DFT results

* HoErCBr2 [P3m1]: HSE06 hybrid DFT (remark: 4f levels left out) calculated direct gap Eg^dir 1.63 eV
* monoclinic Ag₂ZnGeS₄ [Pc]: HSE06 hybrid DFT calculated direct gap Eg^dir 2.30 eV, mass density 4.57 g/cc, decomposition energy (negative if stable) -20 meV/atom [measured: Ag2ZnGeS4 (tetragonal): density 4.6799 g/cm³ (calculated from X-ray lattice parameters); Ag2ZnGeS4 (tetragonal, I-42m): band gap 2.5 eV]
* trigonal W₃Se₂S₄ [P3m1]: HSE06 hybrid DFT calculated direct gap Eg^dir 1.37 eV, calculated band gap with SOC 1.07 eV, calculated Eg^dir (with SOC) 1.07 eV
* monoclinic C₂₈H₃₂CdO₉ [C2]: HSE06 hybrid DFT calculated direct gap Eg^dir 3.75 eV, calculated band gap with SOC 3.74 eV
* LuNiO₃ perovskite [P2₁/c]: HSE06 hybrid DFT calculated direct gap Eg^dir 1.41 eV
* Tl3Ac2UTe6 [C2/m]: r²SCAN+rVV10 calculated direct gap Eg^dir 0.93 eV, calculated band gap with SOC 0.74 eV
* monoclinic La₅Ir₂O₁₂ [C2/m]: HSE06 hybrid DFT calculated direct gap Eg^dir 0.83 eV
* Rb3Au2I [I4/mmm]: HSE06 hybrid DFT calculated direct gap Eg^dir 3.27 eV, calculated band gap with SOC 3.17 eV, calculated Eg^dir (with SOC) 3.22 eV